{"compound": "GeS₂", "space_group": "#137", "method": "full matrix elements in PBEsol, on HSE06's bands", "full-matrix-element hole mobility [cm²/Vs]": 11}